First-principles data

Crystal  Space group  Method  Result
Ga3AlN2Sb2  Cm, no. 8  GGA-PBEsol  unit cell volume (16 atoms) 293.2 Å³; volume per atom 18.32 Å³
nickel (Ni)  Fm-3m, no. 225  EAM (force field)  unit cell volume 43.60 Å³; number of atoms in the cell 4
2H-LiTaSe2  -  r2SCAN meta-GGA  unit cell volume (Z = 2) 144.2 Å³
La2Zn2I  P-6m2  MACE-MPA-0 (machine-learned potential)  unit cell volume 145.4 Å³; number of atoms in the cell 5; volume per atom 29.07 Å³
HfZrAsP  P-6m2, no. 187  PET-OMat-S (machine-learned potential)  unit cell volume 153.7 Å³; number of formula units Z 2
Ba3FeWN5  Cmc2_1, no. 36  r2SCAN meta-GGA  unit cell volume 750.8 Å³; number of atoms in the cell 40
Ti2CoCu  Pm, no. 6  GGA-PBEsol  unit cell volume (4 atoms) 52.90 Å³
Cs2K2Mg4SbAs3  I4mm, no. 107  r2SCAN meta-GGA  unit cell volume 742.6 Å³; number of atoms in the cell 24; volume per atom 30.94 Å³
Ta8GaP3  P422  GAM  unit cell volume 181.7 Å³; number of atoms in the cell 12
Ag3SCl2  Immm, no. 71  GGA-PBEsol  unit cell volume (Z = 2) 230.1 Å³
Li3NbO3  P2_1/c, no. 14  r2SCAN meta-GGA  unit cell volume (Z = 8) 556.6 Å³
Y3LuNi4Sb4  P-43m, no. 215  GGA-PBEsol  unit cell volume 243.9 Å³; number of formula units Z 1
Li3MgNi3RuO8  Cmm2  r2SCAN+U  unit cell volume (32 atoms) 287.4 Å³; volume per atom 8.980 Å³
nickel trialuminide (NiAl3)  C2/m, no. 12  DFT-LDA  unit cell volume (Z = 2) 106.4 Å³
Sn3STe5  P3m1  rVV10  unit cell volume (Z = 1) 278.3 Å³
LaPt3B  P6/mmm  r2SCAN meta-GGA  unit cell volume 175.8 Å³; number of atoms in the cell 10